Calculated properties

At the r²SCAN level, Ti2HfB4 (space group #71) shows a density of 7.30 g/cm3, a signed distance to the hull of all other phases (positive above) of 4 meV atom⁻¹, an atomization energy per atom of 6.75 eV per atom and a density of states at the Fermi energy of 0.28 per eV per atom.
According to r²SCAN, fluorite-type Sn2Pt (-1.5% [111] uniaxial strain) has a resistivity–mean free path product in the basal plane of 14.39 10⁻¹⁶ Ω m², an out-of-plane (c-axis) ρλ product of 15.11 10⁻¹⁶ Ω m², a strain energy of 1.372 meV atom⁻¹ and a stress along the uniaxial loading direction (positive for tension) of -1.302 GPa.
According to HSE, TiNa2O3 (space group #15) has a theoretical energy band gap of 5.06 eV.
According to GW (G0W0@LDA), wurtzite ZnS (space group #186) has a theoretical energy band gap of 3.47 eV. As measured, it has a band gap of 3.91 eV (2H, 2 K, gap at Gamma).
At the r²SCAN level, Cu3Au-type Cu3Pt ((111)-plane biaxial strain: +1.5%, cell clamped out of plane) shows a frequency of the lowest Γ-point optical mode (negative values denote imaginary frequencies) of 128.1 cm-1.
According to r²SCAN+U, MnLa2GeO6 (space group #148) has a density of 6.76 g/cm3 and a signed distance to the hull of all other phases (positive above) of 4 meV atom⁻¹.
According to GW (G0W0@PBEsol), MgCN2 (space group R-3m) has a theoretical energy band gap of 6.19 eV.
At the r²SCAN level, WC-type ZrSe (space group P-6m2) shows a ΔH_f of -1.55 eV per atom.
According to GGA-PBEsol, Cu2CaSb2 (space group #164) (remark: without LO-TO splitting) has a highest phonon wavenumber at q = 0 (without LO–TO splitting) of 208 cm-1.
At the HSE06, with the vacuum from r²SCAN level, the (20-1) AlTlS2 surface (space group #12) shows a surface ionisation energy (IE) of the most stable crystal face calculated with HSE06 of 6.34 eV and a surface HSE06 electron affinity of 3.03 eV.
According to r²SCAN+rVV10, BiPdCs (space group #63) (NM calculation) has an atomic volume of 31.5 Å³/atom.
According to r²SCAN, Li2Ca2C3O9 (space group #1) has a ΔH_f of -2.26 eV per atom.
According to GGA-PBEsol, ZnSe has a density of 5.373 g/cm3, an average nearest-neighbor distance of 2.438 Å, a unit cell dimension a of 5.630 Å and an average distance from the Zn site to its 4 nearest neighbors of 2.438 Å. In experiments on it, the density is 5.26 g/cm³ (300 K) and a = 5.661 Å (zincblende, 298 K).
At the r²SCAN+D4 level, the (110) BiNa surface (space group #123) (slab thickness = 9.6 Å) shows a mean density of states in a window of roughly ±0.2 eV centred on E_F of 0.349 states/eV per atom.
At the r²SCAN level, β-PbF2 shows a frequency of the lowest Γ-point optical mode (negative values denote imaginary frequencies) of 114.6 cm-1.
According to r²SCAN, rock-salt CaTe (space group Fm-3m) (at 1 GPa) has a conduction-band effective mass of 0.36 m₀.